(100) CaMoN3 surface (C2/m) by r2SCAN (remark: may be polar) -> γ_surf 0.91 J/m²
(110) Cd3HgSe4 surface (Pmn2_1), film thickness 11.3 Å by r2SCAN -> γ_surf 0.27 J/m²
(110) K3Au2In5 surface (Ibam) by r2SCAN -> γ_surf 0.34 J/m²
(001) FeRh6B3 surface (Cm) by r2SCAN -> γ_surf 2.18 J/m²
half-Heusler MnNiSb (F-43m), (110) surface by r2SCAN -> γ_surf 1.31 J/m²
Ba3BiN (P63/mmc), (11-20) surface, ending in Ba over BaBiN by r2SCAN+rVV10 -> γ_surf 0.68 J/m²
BaGe (P212121), (102) surface by r2SCAN -> γ_surf 0.49 J/m²
Zn6InGa8 (R-3), (0001) surface, 9.4 Å film by HSEsol (remark: doubtful: it includes the strain energy of another functional's geometry) -> γ_surf 0.61 J/m²
(011) CaMgHf2N4 surface (P2/c) by r2SCAN -> γ_surf 1.28 J/m²
(011) CsNa2BO3 surface (Pmmn), outermost layer CsNa, subsurface O by r2SCAN -> γ_surf 0.40 J/m²
(110) ScMn4Ga4Al4 surface (I4/mmm) by r2SCAN -> γ_surf 1.58 J/m²
(010) HfCo6Zn5 surface (Cmmm), film thickness 18.2 Å by PBEsol -> γ_surf 2.13 J/m²
(10-12) Cd3Sb2S surface (P-6m2) by r2SCAN+rVV10 -> γ_surf 0.37 J/m²
(100) SrAu2Zn2 surface (I4/mmm), film thickness 4.2 Å by PBEsol+D3(BJ) (remark: doubtful: it includes the strain energy of another functional's geometry) -> γ_surf 1.42 J/m²
(111) LiPt4CuZnAl surface (P4/mmm) by PBEsol -> γ_surf 1.88 J/m²
(001) Sr6La2Al4O15 surface (Cmc2_1) by r2SCAN -> γ_surf 1.13 J/m²
(100) Li3CuAg4 surface (I4/mmm) by r2SCAN -> γ_surf 0.80 J/m²
KAu (Fm-3m), (210) surface by r2SCAN -> γ_surf 0.22 J/m²
(310) Na2SiS3 surface (Cmc2_1) by r2SCAN (remark: perhaps lowered by a distortion) -> γ_surf 0.33 J/m²
(210) Ba3TeS2 surface (Pnma) by r2SCAN -> γ_surf 0.31 J/m²
(110) PdTl2F6 surface (Fm-3m), film thickness 9.0 Å by PBEsol -> γ_surf 0.12 J/m²
KAg3Te2 (C2/m), (11-2) surface by r2SCAN+rVV10 -> γ_surf 0.42 J/m²
LaCN2F (Cmcm), (100) surface, 5.8 Å film by optPBE-vdW (remark: doubtful: it includes the strain energy of another functional's geometry) -> γ_surf 0.93 J/m²
(01-12) GdCuO2 surface (R-3m) by r2SCAN -> γ_surf 0.74 J/m²